When valence-band holes in monoclinic InGaAl2O6 (space group C2/c, No. 15) is calculated with r2SCAN + spin-orbit coupling, the highest power factor over relaxation time (300 K) is 7.8 ×10¹⁰ W/(m K² s), the highest power factor over relaxation time (600 K) is 11 ×10¹⁰ W/(m K² s) and the highest power factor over relaxation time (900 K) is 11 ×10¹⁰ W/(m K² s).
We ran HSE06 + spin-orbit coupling on electrons in the conduction band of monoclinic SrPtGeO5 (space group C2/c, No. 15) and found that its highest power factor over relaxation time (300 K) is 5.0 ×10¹⁰ W/(m K² s), its highest power factor over relaxation time (600 K) is 13 ×10¹⁰ W/(m K² s) and its highest power factor over relaxation time (900 K) is 21 ×10¹⁰ W/(m K² s).
We ran r2SCAN + spin-orbit coupling on holes in Tm2O2(CN2) (space group P-3m1) and found that its highest power factor over relaxation time (300 K) is 16 ×10¹⁰ W/(m K² s), its highest power factor over relaxation time (600 K) is 37 ×10¹⁰ W/(m K² s) and its highest power factor over relaxation time (900 K) is 51 ×10¹⁰ W/(m K² s).
When holes in NaMgSb (space group P4/nmm) is calculated with HSE06 + spin-orbit coupling, the highest power factor over relaxation time (with a coefficient of at least 100 microvolt per K, 300 K) is 12 ×10¹⁰ W/(m K² s).